DFT results

r2SCAN+rVV10 run on AlSiS [#166], T = 600 K finished: frequency below which heat is carried (50%) = 100 cm-1, frequency below which heat is carried (90%) = 190 cm-1
r2SCAN+rVV10 run on Zr5Te6 [#164], T = 300 K finished: frequency below which heat is carried (50%) = 28 cm-1, frequency below which heat is carried (90%) = 100 cm-1
r2SCAN meta-GGA run on InMnCu2S4 [#121], T = 300 K finished: frequency below which heat is carried (50%) = 40 cm-1, frequency below which heat is carried (90%) = 71 cm-1
r2SCAN meta-GGA run on Mg2AgF5 [#63], T = 300 K finished: frequency below which heat is carried (50%) = 48 cm-1, frequency below which heat is carried (90%) = 300 cm-1
r2SCAN+rVV10 run on Cs2PdSb2 [Cmcm], at 300 K finished: frequency below which heat is carried (50%) = 23 cm-1, frequency below which heat is carried (90%) = 168 cm-1
r2SCAN meta-GGA run on Sc6MoO12 [R-3], at 600 K finished: frequency below which heat is carried (50%) = 70 cm-1, frequency below which heat is carried (90%) = 282 cm-1
r2SCAN+rVV10 run on MnMg3Te4 [#31], T = 300 K finished: frequency below which heat is carried (50%) = 30 cm-1, frequency below which heat is carried (90%) = 65 cm-1
r2SCAN meta-GGA run on B8O [Pm], at 600 K finished: frequency below which heat is carried (50%) = 171 cm-1, frequency below which heat is carried (90%) = 374 cm-1